DFT results

formula & space group & system & theory & antimony isomer shift referenced to InSb [mm/s] & e²qQ for Sb [mm/s] & zz component of the Sb electric-field-gradient tensor in its principal axis system [×10²¹ V/m²] & EFG asymmetry (Sb) \\
\hline
AgAu$_{7}$In$_{2}$Sb$_{2}$ & C2/m & Sb-121 Mossbauer data & r²SCAN & -2.30 & -4.72 & 10.8 & 0.46 \\